- Cu2TiF8 (space group C2/m): DFT-HSE06 max. abs. magnetic moment per Cu atom (within atomic spheres) 0.81 μ_B, max. abs. magnetic moment per F atom (within atomic spheres) 0.12 μ_B
- Pm-3m Ca3SnO(100) on Pnnm osmium diantimonide (101): r²SCAN+rVV10 separation work 1.20 J/m2, shortest interatomic distance across the interface 2.15 Å, interface dipole potential step ΔV -2.79 eV
- Y6P3TeS2 (space group C2/m): DFT-r2SCAN zz component of the Te electric-field-gradient tensor in its principal axis system 2.25 ×10²¹ V/m², (V_xx − V_yy)/V_zz at the Te site 0.08, zz component of the S electric-field-gradient tensor in its principal axis system -0.40 ×10²¹ V/m², (V_xx − V_yy)/V_zz at the S site 0.36, magnitude of the S quadrupole coupling constant 0.667 MHz, maximum sulfur nuclear quadrupole resonance (NQR) frequency 0.341 MHz
- Li2BaPa2O7 (space group I4/mmm): DFT-r2SCAN energy above the ground-state hull 56 meV atom⁻¹, cohesive energy per atom 6.47 eV atom⁻¹, crystallographic density D_x 6.70 g/cm3, formation energy E_f calculated with spin–orbit coupling (SOC) -3.333 eV atom⁻¹
- Ca6Co(CN2)2N3 (space group P2_12_12), 600 K: DFT-r2SCAN frequency at which the normalised accumulated lattice thermal conductivity reaches 50% 77 cm⁻¹, frequency at which the normalised accumulated lattice thermal conductivity reaches 90% 212 cm⁻¹
- Sc4C2TeSe (space group P-6m2): DFT-r2SCAN plasma frequency 2.67 eV, √⟨v_F²⟩ 4.99 ×10⁵ m/s, interconnect figure of merit ρλ 37.6 ×10⁻¹⁶ Ω m², smallest intraband plasma frequency 0.46 eV, maximum plasma energy ħω_p 3.26 eV, best-axis ρλ 25.7 ×10⁻¹⁶ Ω m²
- Ga4AlP3As2 (space group F222): DFT-PBEsol (remark: doubtful: it relaxed to a cell whose proportions differ from the given one's by over 8%) volume 21.1 Å³ per atom
- Sc4RuCo (space group I422): r²SCAN+rVV10 enthalpy of formation -0.30 eV atom⁻¹
- Ti2CuN (space group Cmcm): DFT-r2SCAN elastic modulus c11 339 GPa, elastic modulus c12 101 GPa, elastic modulus c13 103 GPa, elastic modulus c22 296 GPa, elastic modulus c23 114 GPa, elastic modulus c33 373 GPa
- AuNi2Sn2 (space group Pmma): DFT (LDA) density of states within about 0.2 eV of the Fermi energy 0.428 states/eV per atom
- KTlGeTe3 (space group P-1): r²SCAN+rVV10 energy above the ground-state hull 23 meV atom⁻¹, cohesive energy per atom 2.95 eV atom⁻¹, crystallographic density D_x 5.47 g/cm3, formation energy E_f calculated with spin–orbit coupling (SOC) -0.459 eV atom⁻¹
- PdPtB (space group Fdd2): DFT-r2SCAN Fermi-level density of states g(E_F) in the presence of SOC 0.28 per eV per atom